r²SCAN gives Ag2Al2SeS3 (C2) a total magnetic moment per formula unit of 0.00 μB. optB86b-vdW predicts that Li₄BeN₂ (Immm, #71) has a total magnetic moment per formula unit of 0.00 μB. r²SCAN predicts that BaMo2O4 (Imma) has a total magnetic moment per formula unit of 0.00 μB. r²SCAN gives CaBiTiNbO₆ (R3, #146) a total magnetic moment per formula unit of 0.00 μB. PBEsol predicts that Fe2CoNi (I-4m2) (remark: another spin order may be lower) has a total magnetic moment per formula unit of 7.21 μB. r²SCAN gives LaWN₂ (Pnma, #62) a total magnetic moment per formula unit of 0.00 μB. r²SCAN gives Mn₂TiTe₄ (C2/m, #12) a total magnetic moment per formula unit of 10.00 μB. r²SCAN gives beta-zinc tetraborate a total magnetic moment per formula unit of 0.00 μB. r²SCAN gives RbNi(CN)₂Cl (I4/mmm, #139) a total magnetic moment per formula unit of 0.00 μB. r²SCAN predicts that LaCrOSe₂ (C2/m, #12) (remark: other calculations of this phase find no net moment) has a total magnetic moment per formula unit of 3.02 μB. r2SCAN+rVV10 predicts that Bi24ZrSb7Te48 (Cm) has a total magnetic moment per formula unit of 0.00 μB. PBE0 gives KNd(CO₃)₂ (Pmn2₁, #31) (remark: 4f moments left out) a total magnetic moment per formula unit of 0.00 μB. r²SCAN predicts that MgPt3B (P-62m) has a total magnetic moment per formula unit of 0.00 μB. r²SCAN gives silica (R3̄, #148) a total magnetic moment per formula unit of 0.00 μB. PBE+rVV10L+U predicts that TiTa₃O₈ (P4/mmm, #123) (remark: another spin order may be lower) has a total magnetic moment per formula unit of 1.88 μB. rev-vdW-DF2 gives PdGa8Ge3Br32 (C2/m) a total magnetic moment per formula unit of 0.00 μB. PBE predicts that NaCl (F-43m) has a total magnetic moment per formula unit of 0.00 μB. PBEsol predicts that NaRh₂Ge (Fm3̄m, #225) has a total magnetic moment per formula unit of 0.00 μB. r²SCAN gives Re₂PtC (R3̄m, #166) a total magnetic moment per formula unit of 0.00 μB. r2SCAN+rVV10 gives Rb₄Mn₇As₆ (C2, #5) (remark: the magnetic order is undecided) a total magnetic moment per formula unit of 0.00 μB. WC predicts that Ru₃Ge (Fm3̄m, #225) (remark: another spin order may be lower) has a total magnetic moment per formula unit of 1.50 μB. r2SCAN+U+rVV10 predicts that MnC2H3PO6·2H2O (P21/c) (remark: the magnetic order is undecided) has a total magnetic moment per formula unit of 0.00 μB. r2SCAN+rVV10 gives ZrTeSe (P3m1) a total magnetic moment per formula unit of 0.00 μB. HSE06 predicts that BiTaO4 (Pnna) has a total magnetic moment per formula unit of 0.00 μB. r2SCAN+rVV10 gives Mn2VTe5 (C2/m) a total magnetic moment per formula unit of 9.14 μB. r2SCAN+U+rVV10 gives vanadium pentoxide (Pnma, #62) a total magnetic moment per formula unit of 0.00 μB. HSE06 predicts that KBiTi2O6 (P3) has a total magnetic moment per formula unit of 0.00 μB. r²SCAN predicts that RhCo₃Ni₂Pt₆ (I4/mmm, #139) (remark: another spin order may be lower) has a total magnetic moment per formula unit of 11.55 μB. PBE predicts that K2VPbAs2 (Ibam) (remark: another spin order may be lower) has a total magnetic moment per formula unit of 1.25 μB. r²SCAN predicts that forsterite (magnesium orthosilicate) has a total magnetic moment per formula unit of 0.00 μB. r²SCAN gives BeIn₂S₄ (I4̄2m, #121) a total magnetic moment per formula unit of 0.00 μB. HSEsol gives vanadium(III) oxychloride (Pmmn, #59) (remark: in its own antiferromagnetic order) a total magnetic moment per formula unit of 0.00 μB.